Simulation summary

Ag2CuAuSb2 [P-4m2] by optB88-vdW -> conventional cell volume 123.6 Å³, number of atoms in the cell 6
SnSi2 [P3m1] by GFN1-xTB (tight binding) -> conventional cell volume 302.2 Å³, number of formula units Z 4
CaAs₂ [Pnma] by LDA -> conventional cell volume (12 atoms) 257.4 Å³
Rb₃Na₂I₃Cl₂ [I4/mmm] by r²SCAN+rVV10 -> conventional cell volume 796.6 Å³, number of atoms in the cell 20, volume per atom 39.83 Å³
C₁₀H₁₈Br₂N₄Te₂Sn [P-1] by r²SCAN+D3(BJ) -> conventional cell volume 449.6 Å³, number of atoms in the cell 37, volume per atom 12.15 Å³
Ba3HfO5 [P4/nmm] by r²SCAN -> conventional cell volume (18 atoms) 341.3 Å³
Rb₂NaInF₆ [I4/m] by r²SCAN (remark: doubtful) -> conventional cell volume 324.6 Å³, number of formula units Z 2
Sc₉GaN₉ [P4/mmm] by r²SCAN -> conventional cell volume (Z = 1) 221.9 Å³, volume per atom 11.68 Å³
Sr2TeI2 [P-3m1] by rev-vdW-DF2 -> conventional cell volume 208.9 Å³, number of atoms in the cell 5
RbK2CdBr5 [I4/mcm] by r²SCAN+rVV10 -> conventional cell volume 1188 Å³, number of formula units Z 4
UIrGa5 [P4/mmm] by LDA -> conventional cell volume 119.1 Å³, number of atoms in the cell 7
Ga [P6₃/mmc] by r²SCAN -> conventional cell volume (4 atoms) 71.60 Å³
SiC [Pbam] by r²SCAN -> conventional cell volume 333.4 Å³, number of formula units Z 16
KScHf2O6 [Amm2] by r²SCAN -> conventional cell volume 275.5 Å³, number of formula units Z 2
HgGeTe [Pmn2₁] by PBEsol -> conventional cell volume 170.5 Å³, number of atoms in the cell 6
Ba₆Pd₃Au [P2₁/m] by r²SCAN -> conventional cell volume (Z = 2) 772.6 Å³, volume per atom 38.63 Å³